r2SCAN-L gives LaYV2O8 (I-4m2, tetragonal) a volume of the unit cell of 342.4 Å³ and a number of atoms in the cell of 24. r²SCAN gives AuTaS2 (P-6m2, hexagonal) a volume of the unit cell (Z = 1) of 74.24 Å³. r²SCAN predicts that TiTa2Ru8Al7 (Cmmm, orthorhombic) has a volume of the unit cell of 509.0 Å³ and a number of formula units Z of 2. GGA-PBEsol predicts that NbMoRh6 (P-6m2, hexagonal) has a volume of the unit cell of 111.9 Å³ and a number of formula units Z of 1. SevenNet-0 (machine-learned potential) predicts that In4Al3NP6 (R3m, rhombohedral) has a volume of the unit cell (hexagonal axes, 42 atoms) of 934.8 Å³. HSE06 gives MgZn4S3Se2 (R3m, rhombohedral) a volume of the unit cell (hexagonal axes) of 653.0 Å³, a number of formula units Z of 3 and a volume per atom of 21.77 Å³. r2SCAN+rVV10 gives AuScTe3 (P2/m) a volume of the unit cell of 146.8 Å³ and a number of atoms in the cell of 5. r²SCAN gives Sc3Sn2 (Pnma, orthorhombic) a volume of the unit cell (20 atoms) of 499.0 Å³ and a volume per atom of 24.95 Å³.